Simulation summary

Formula  Space group  Functional  Result
Na2CdZnF6  Fm-3m  PET-MAD-S 1.6 (machine-learned potential)  volume of the unit cell 574.7 Å³; number of formula units Z 4; volume per atom 14.37 Å³
Li4GeS3O  Cmc21  vdW-DF  volume of the unit cell 630.7 Å³; number of atoms in the cell 36; volume per atom 17.52 Å³
ScAgAlSn  Pmmm  DFT-r2SCAN  volume of the unit cell 77.62 Å³; number of formula units Z 1; volume per atom 19.40 Å³
Ti3CN2  C2/m  optB88-vdW  volume of the unit cell (24 atoms) 234.0 Å³
HfZr3  P63/mmc  DFT-PBEsol  volume of the unit cell (8 atoms) 177.6 Å³
CuNb4Te2Se6  C2/m  r2SCAN+rVV10  volume of the unit cell (26 atoms) 571.7 Å³
MgTi4S8  F-43m  DFT-r2SCAN  volume of the unit cell 1039 Å³; number of formula units Z 4
CdSnGeAsP  P1  HSEsol  volume of the unit cell (Z = 2) 253.1 Å³